Simulation summary

According to r2SCAN+rVV10 with HSE06 band edges, I4/mmm Tb2O2Te(101) on Pn-3m SiC2N4(110) (remark: 4f levels left out) has a ΔE$_{v}$ (film relative to the substrate) of 1.49 eV and a ΔE$_{c}$ (film relative to the substrate) of -2.31 eV.
At the HSE06 + SOC level, holes in CaTa4O11 in P6322 shows a (S²σ/τ)_max at T = 300 K subject to abs(S) ≥ 100 μV/K of 5.8 ×10¹⁰ W/(m K² s).